Computed values

crystal & space group & theory & result \\
\hline
epsilon-VO(PO₄) & Cc, No. 9 & r2SCAN & powder d 12.1 pm/V; largest d with pump and harmonic polarised alike 20.6 pm/V; Miller ratio 0.354 pm/V \\
Na(H₃PO₄)(HSO₄) & P2₁, No. 4 & r2SCAN & powder d 0.44 pm/V; largest d with pump and harmonic polarised alike 0.72 pm/V; Miller ratio 0.209 pm/V \\
Li₂VO₂(PO₄) & Pna2₁, No. 33 & r2SCAN & powder d 2.32 pm/V; largest d with pump and harmonic polarised alike 3.72 pm/V; Miller ratio 0.202 pm/V \\
GaTiSbO₆ & P4₂nm, No. 102 & r2SCAN & powder d 1.14 pm/V; largest d with pump and harmonic polarised alike 2.79 pm/V; Miller ratio 0.019 pm/V \\
NaLa(CO₃)₂ & Pmc2₁, No. 26 & r2SCAN & powder d 1.60 pm/V; largest d with pump and harmonic polarised alike 2.48 pm/V; Miller ratio 0.229 pm/V \\
TmCuS₂ & Pnma, No. 62 & r2SCAN & powder d 0.00 pm/V; largest d with pump and harmonic polarised alike 0.00 pm/V \\
hexagonal NdPO₄ & - & r2SCAN & powder d 0.00 pm/V; largest d with pump and harmonic polarised alike 0.00 pm/V \\
CuBeGaSe₃ & Cm, No. 8 & r2SCAN & powder d 23.0 pm/V; largest d with pump and harmonic polarised alike 44.5 pm/V; Miller ratio 0.077 pm/V \\
TeSe₂O₆ & R3, No. 146 & r2SCAN & powder d 3.67 pm/V; largest d with pump and harmonic polarised alike 5.15 pm/V; Miller ratio 0.061 pm/V \\
Ag₂HgSiTeS₃ & Cm, No. 8 & r2SCAN & powder d 56.4 pm/V; largest d with pump and harmonic polarised alike 123 pm/V; Miller ratio 0.177 pm/V \\
shortite Na₂Ca₂(CO₃)₃ & - & r2SCAN & powder d 0.73 pm/V; largest d with pump and harmonic polarised alike 1.21 pm/V; Miller ratio 0.233 pm/V \\
Sr₂Ca₂BiSbO & I4mm, No. 107 & r2SCAN & powder d 1.44 pm/V; largest d with pump and harmonic polarised alike 2.94 pm/V; Miller ratio 0.004 pm/V \\
Ca₃SiO₅ & P6₃mc, No. 186 & r2SCAN & powder d 0.67 pm/V; largest d with pump and harmonic polarised alike 0.95 pm/V; Miller ratio 0.082 pm/V \\
Nd₃CuSiS₇ & P6₃, No. 173 & r2SCAN & powder d 0.99 pm/V; largest d with pump and harmonic polarised alike 2.06 pm/V; Miller ratio 0.005 pm/V \\
K₂SnO₂ & P2₁2₁2₁, No. 19 & r2SCAN & powder d 1.78 pm/V; largest d with pump and harmonic polarised alike 2.43 pm/V; Miller ratio 0.112 pm/V \\
paraelectric SbSI & Pnma & r2SCAN+rVV10 & powder d 0.00 pm/V; largest d with pump and harmonic polarised alike 0.00 pm/V \\